Within r2SCAN meta-GGA, SrHfGe2O7 in C2 (remark: signs depend on the cell's orientation) is found to have an electronic contribution to the electro-optic coefficient r43 of -0.28 pm/V, an electronic contribution to the electro-optic coefficient r32 of -0.29 pm/V, an electronic contribution to the electro-optic coefficient r41 of 0.24 pm/V, an electronic contribution to the electro-optic coefficient r52 of 0.24 pm/V, an electronic contribution to the electro-optic coefficient r61 of 0.23 pm/V and an electronic contribution to the electro-optic coefficient r22 of 0.09 pm/V. VFeSb(11-20) in P63/mmc (8.7 Å thick layer) was studied in r²SCAN+rVV10 (remark: doubtful: the result may owe much to the strain of another method's geometry), where its WF equals 4.4 eV. Pd5PtZn6 in Immm was studied in r2SCAN meta-GGA, where its plasma energy equals 6.60 eV, its v_F,rms equals 9.15 ×10⁵ m/s, its ρλ equals 10.9 ×10⁻¹⁶ Ω m², its lowest plasma frequency ω_p equals 5.36 eV, its maximum plasma frequency equals 7.20 eV and its resistivity–mean free path product along the best axis equals 8.73 ×10⁻¹⁶ Ω m². KCaSiO3(OH) in P21 was studied in r²SCAN+rVV10, where its formation energy from the elements equals -2.7 eV atom⁻¹. Within r²SCAN+rVV10, Rb2CoSe2 in Ibam is found to have a Co–Se nearest-neighbor distance of 2.45 angstrom and a Rb–Se nearest-neighbor distance of 3.45 angstrom. Within r2SCAN meta-GGA, HgPbSe2 in P-4m2 (+2% biaxial strain parallel to (110)) is found to have a calculated band gap of 0.3 eV. Within DFT (PBEsol), MnPt3Ni4 in P4/mmm (-1% biaxial strain parallel to (001)) (remark: not the ground state) is found to have a magnetization M of 0.8 μB/atom. Within DFT (PBEsol), ordered Sc3Ta0.5Nb0.5O in Fm-3m is found to have a lowest optical-branch frequency at the BZ center (negative for an imaginary mode) of 54.48 1/cm. Ag2MgGeS4 in Pmn21 was studied in r²SCAN+rVV10, where its density equals 4.15 g/cm³, its decomposition energy ΔE_d (compound minus competing phases) equals 23 meV/atom and its cohesive energy of the solid equals 3.70 eV atom⁻¹. Within r²SCAN+rVV10 shifted to the HSE06 gap, CsTmZnTe3 in Cmcm is found to have a refractive index along the a axis at 589 nm of 2.89, a refractive index n_b at 589 nm of 2.60 and a refractive index along the c axis at 589 nm of 2.85. Dy2O2(CN2) in P-3m1 was studied in r2SCAN meta-GGA, where its rms atomic displacement of dysprosium per Cartesian direction at 0 K equals 0.030 angstrom, its rms atomic displacement of carbon per Cartesian direction at 0 K equals 0.057 angstrom, its rms atomic displacement of oxygen per Cartesian direction at 0 K equals 0.052 angstrom and its rms atomic displacement of nitrogen per Cartesian direction at 0 K equals 0.063 angstrom. PtIrTe3 in R-3m was studied in r²SCAN+rVV10, where its platinum 5d density of states at the Fermi energy per eV per platinum atom equals 0.23, its iridium 5d density of states at the Fermi energy per eV per iridium atom equals 0.46, its tellurium 5s density of states at the Fermi energy per eV per tellurium atom equals 0.018 and its tellurium 5p density of states at the Fermi energy per eV per tellurium atom equals 0.58. CsAgYCl6 in C2 was studied in r²SCAN+rVV10, where its hole effective mass along the b axis equals 3.2 m_e and its hole eff. mass (a direction) equals 29 m_e. TiRu2Al3 in P4/mmm was studied in r2SCAN meta-GGA, where its density equals 6.413 g/cm³, its average nearest-neighbour interatomic distance equals 2.581 angstrom, its unit cell dimension a equals 3.019 angstrom, its length of lattice vector c equals 9.405 angstrom and its mean bond length between the Ru site and its 8 nearest neighbours equals 2.562 angstrom. Ti7O13 in C2/m was studied in r2SCAN meta-GGA, where its shear modulus G equals 72 GPa and its Young's modulus E equals 192 GPa. Within r2SCAN meta-GGA, BaZrMoN4 in P21/m is found to have an electron occupation of the 2p subshell per nitrogen atom of 4.1 and a nitrogen 2p band centre (filled states only, valence band top at zero) of -2.25 eV.